Calculated properties

According to rVV10, GeSc2S2Te2 [R3m] has a volume of the conventional unit cell (hexagonal axes, Z = 3) of 551.8 Å³ and a volume per atom of 26.28 Å³. At the GFN1-xTB (tight binding) level, TaMo4Se10 [P1] shows a conventional cell volume (15 atoms) of 291.1 Å³. According to hybrid DFT (HSE06), ordered IrBiTe0.25Se0.75 [R3] has a conventional cell volume (hexagonal axes, 36 atoms) of 773.0 Å³. At the hybrid DFT (HSE06) level, Mn2GeWO6 [P-1] shows a conventional cell volume of 218.6 Å³ and a number of atoms in the cell of 20. At the PBEsol+D3(BJ) level, zinc monoxide shows a cell volume (Z = 2) of 46.36 Å³. According to DFT (r2SCAN), ordered CdSn0.5Si0.5P2 [Ama2] has a unit cell volume of 749.3 Å³, a number of atoms in the cell of 32 and a volume per atom of 23.42 Å³. At the DFT (PBEsol) level, SnGe2SiO8 [Pmm2] shows a volume of the conventional unit cell of 234.2 Å³, a number of formula units Z of 2 and a volume per atom of 9.758 Å³. According to DFT (PBEsol), δ-Pd2Al3 [P-3m1] has a unit cell volume (5 atoms) of 78.87 Å³ and a volume per atom of 15.77 Å³. According to DFT (PBEsol), TiTaAlC [P6_3mc] has a cell volume V (8 atoms) of 110.5 Å³. According to DFT (PBE), ZrVN2 [P-6m2] has a cell volume V (Z = 1) of 41.45 Å³. At the DFT (r2SCAN) level, TiP2S6 [Fdd2] shows a volume of the unit cell (72 atoms) of 1897 Å³. At the DFT (PBE) level, Hg2Zn2SeSTe2 [Pm] shows a volume of the unit cell of 464.2 Å³ and a number of formula units Z of 2. At the DFT (LDA) level, Pt2PdZn4 [I4/mmm] shows a cell volume V of 206.3 Å³ and a number of atoms in the cell of 14. According to DFT (r2SCAN), Ti4FeIr [P4/mmm] has a unit cell volume (Z = 1) of 88.38 Å³. At the DFT (r2SCAN) level, ScRhSi [P-62m] shows a unit cell volume (9 atoms) of 141.1 Å³ and a volume per atom of 15.68 Å³. At the DFT (LDA) level, SiS2 [P63/mmc] shows a cell volume (Z = 2) of 101.8 Å³. According to PET-OMat-S (machine-learned potential), B3 aluminum monophosphide has a volume of the unit cell (Z = 4) of 167.1 Å³ and a volume per atom of 20.89 Å³. At the PET-OMat-S (machine-learned potential) level, Rh2CuNiAl2 [Cmmm] shows a volume of the unit cell (24 atoms) of 377.1 Å³. According to PET-OMat-S (machine-learned potential), Pd3Se2 [Cmcm] has a unit cell volume of 351.5 Å³ and a number of atoms in the cell of 20. At the hybrid DFT (HSE06) level, Hf3PtZn2 [P-3m1] shows a cell volume V (Z = 1) of 109.2 Å³ and a volume per atom of 18.20 Å³. At the DFT (PBEsol) level, 2H-metallic silver shows a cell volume V of 33.34 Å³ and a number of atoms in the cell of 2. According to EAM (force field), Ti2Pt3 [C2/m] has a volume of the conventional unit cell of 157.9 Å³ and a number of formula units Z of 2. According to DFT (PBEsol), Nb5W2 [I4/mmm] has a volume of the unit cell of 236.2 Å³ and a number of atoms in the cell of 14. According to DFT (r2SCAN), VNi3B5 [Cmcm] has a cell volume V (36 atoms) of 283.3 Å³.